Computed values

## As2SeS2 (space group P2_1/c), Sn substituting for As, Wyck. 4e, frac. coords [0.29, 0.67, 0.98]
HSE06 results
transition level above valence band (+1/0): 0.24 eV
transition level below conduction band (+1/0): 1.55 eV
transition level above valence band (0/-1): 0.74 eV
transition level below conduction band (0/-1): 1.05 eV

## C6H6AgNO3S (space group P21/c), F on O's site, site 4e at 0.11 0.5 0.76
DD-RSH-CAM results
transition level above valence band (+1/-1): 2.83 eV
transition level below conduction band (+1/-1): 3.04 eV

## diamond cubic Si (space group Fd-3m), interstitial Cu
r²SCAN with HSE06 band edges results
transition level above valence band (+1/0): 1.05 eV
transition level below conduction band (+1/0): 0.10 eV
lab value: Si (Fd-3m): defect level below the conduction band = 0.15 eV (for Cu, donor, interstitial Cu)

## C14H10Br2Cu2N4 (space group C2/c), S substituting for N, 8f site at (0.07, 0.27, 0.09)
HSE06 results
transition level above valence band (+1/0): 0.17 eV
transition level below conduction band (+1/0): 1.54 eV
transition level above valence band (0/-1): 1.65 eV
transition level below conduction band (0/-1): 0.06 eV

## K2NiF4-type strontium orthostannate (space group I4/mmm), Sn on the Sr site
DD-RSH-CAM results
remark: further charges may be stable
transition level above valence band (+2/0): 3.29 eV
transition level below conduction band (+2/0): 2.75 eV

## m-hafnium oxide, In substituting for Hf
HSE06 results
transition level above valence band (0/-1): 0.57 eV
transition level below conduction band (0/-1): 5.11 eV

## CZTSe (Cu2ZnSnSe4) (space group I-42m), interstitial H atom
HSE06 results
transition level above valence band (+1/0): 0.60 eV
transition level below conduction band (+1/0): 0.01 eV

## Ba5Se4S (space group Immm), La on Ba's site, site 4i at 0 0 0.4
HSE06 results
transition level above valence band (+1/0): 2.80 eV
transition level below conduction band (+1/0): 0.04 eV

## hafnium disulfide (HfS2) (space group P6_3/mmc), P substituting for S
r²SCAN+rVV10 with HSE06 band edges results
transition level above valence band (0/-1): 0.75 eV
transition level below conduction band (0/-1): 1.13 eV

## GaTeCl (space group Pnnm), Cl on Te's site
HSE06 results
transition level above valence band (+1/-1): 1.77 eV
transition level below conduction band (+1/-1): 1.26 eV

## AlTaO4 (space group I41md), Ta on Al's site
DD-RSH-CAM results
transition level above valence band (+2/+1): 4.10 eV
transition level below conduction band (+2/+1): 1.46 eV
transition level above valence band (+1/0): 4.29 eV
transition level below conduction band (+1/0): 1.27 eV
transition level above valence band (0/-1): 4.71 eV
transition level below conduction band (0/-1): 0.85 eV

## Ca2SiB2O7 (space group P-421m), interstitial H
HSE06 results
transition level above valence band (+1/-1): 4.36 eV
transition level below conduction band (+1/-1): 3.37 eV

## 2H-tungsten disulfide, complex formed by a S vacancy defect and C substituting for S
r2SCAN results
transition level above valence band (0/-1): 0.83 eV

## α-quartz silica, complex formed by Zr substituting for Si and Zr substituting for Si
HSE06 results
transition level above valence band (+1/0): 0.72 eV
transition level below conduction band (+1/0): 7.06 eV
transition level above valence band (0/-1): 6.97 eV
transition level below conduction band (0/-1): 0.82 eV

## Ag2SnTeSe2 (space group Cmc2_1), F substituting for Te
r²SCAN+rVV10 with HSE06 band edges results
transition level above valence band (+1/-1): 0.24 eV
transition level below conduction band (+1/-1): 0.50 eV

## In2GeSe (space group I-42d), interstitial H atom
HSE06 results
transition level above valence band (+1/0): 0.49 eV
transition level below conduction band (+1/0): 0.00 eV

## gold aluminum selenide AuAlSe2 (space group Ibam), Si substituting for Al
r²SCAN+rVV10 with HSE06 band edges results
transition level above valence band (+1/0): 1.20 eV
transition level below conduction band (+1/0): 0.83 eV
transition level above valence band (0/-1): 1.27 eV
transition level below conduction band (0/-1): 0.76 eV

## 2H-CuScO2 (space group P63/mmc), interstitial H
DD-RSH-CAM results
transition level above valence band (+1/0): 1.87 eV
transition level below conduction band (+1/0): 2.80 eV
transition level above valence band (0/-1): 3.00 eV
transition level below conduction band (0/-1): 1.67 eV

## anatase titanium dioxide (space group I4_1/amd), complex formed by a Ti vacancy defect and F substituting for O
r2SCAN results
remark: the host may rearrange around F_O–v_Ti(+2); the host may rearrange around F_O–v_Ti(+1)
transition level above valence band (+2/+1): 0.20 eV

## HfZrO4 (space group P-4m2), N on O's site, site 2g at 0 0.5 0.7
HSE06 results
remark: further charges may be stable
transition level above valence band (+3/+1): 2.00 eV
transition level below conduction band (+3/+1): 3.96 eV
transition level above valence band (+1/-1): 2.43 eV
transition level below conduction band (+1/-1): 3.53 eV

## C-type scandium oxide, interstitial Mo atom
HSE06 results
remark: further charges may be stable
transition level above valence band (+6/+5): 0.80 eV
transition level below conduction band (+6/+5): 4.91 eV
transition level above valence band (+5/+4): 1.28 eV
transition level below conduction band (+5/+4): 4.43 eV
transition level above valence band (+4/+3): 1.61 eV
transition level below conduction band (+4/+3): 4.10 eV

## Mg3SeS2 (space group Immm), Mg self-interstitial
r²SCAN with HSE06 band edges results
remark: further charges may be stable
transition level above valence band (+2/+1): 2.90 eV
transition level below conduction band (+2/+1): 0.32 eV

## Ga2SbSe4 (space group P4/nnc), interstitial H atom
HSE06 results
transition level above valence band (+1/0): 1.25 eV
transition level below conduction band (+1/0): 1.23 eV
transition level above valence band (0/-1): 1.75 eV
transition level below conduction band (0/-1): 0.73 eV

## BaSr3F8 (space group Pm-3m), interstitial Sr
HSE06 results
remark: further charges may be stable
transition level above valence band (+2/0): 7.90 eV
transition level below conduction band (+2/0): 0.73 eV